Formula & Space group & Theory & Remark & Result \\
\hline
Co$_{13}$Pt$_{3}$ & No. 187 & r²SCAN & - & cell volume V (16 atoms) 187.8 Å³ \\
NaCl-type sodium bromide & - & PBE0 & - & unit cell volume 214.8 Å³; number of formula units Z 4; volume per atom 26.85 Å³ \\
Cd$_{2}$Hg$_{2}$SeTe$_{3}$ & No. 160 & Stillinger-Weber (force field) & - & cell volume (hexagonal axes) 772.5 Å³; number of formula units Z 3 \\
La2Y3LuO9 & P3m1 & SevenNet-0 (machine-learned potential) & - & unit cell volume 218.8 Å³; number of formula units Z 1 \\
Mg12HfV4O18 & P2/m & r2SCAN+U & - & cell volume V 343.4 Å³; number of formula units Z 1 \\
MoMnOsGa & No. 119 & r²SCAN & - & unit cell volume (8 atoms) 114.9 Å³ \\
SnMgSiGeN$_{4}$ & No. 8 & GGA-PBEsol & - & conventional cell volume (16 atoms) 201.3 Å³ \\
MnAl$_{2}$ & No. 191 & r²SCAN & not the ground state & unit cell volume 45.18 Å³; number of atoms in the cell 3 \\
K$_{4}$TlNp$_{3}$Se$_{8}$ & No. 166 & r2SCAN+rVV10 & - & unit cell volume (hexagonal axes, Z = 3) 1450 Å³ \\
ZrFe$_{2}$Ge$_{2}$ & No. 139 & r²SCAN & - & cell volume (Z = 2) 153.9 Å³ \\
EuTlSSe & No. 160 & MACE-MPA-0 (machine-learned potential) & - & conventional cell volume (hexagonal axes, 12 atoms) 350.9 Å³; volume per atom 29.24 Å³ \\
HfAgZn$_{2}$ & No. 225 & r2SCAN+SOC & - & cell volume (16 atoms) 260.8 Å³ \\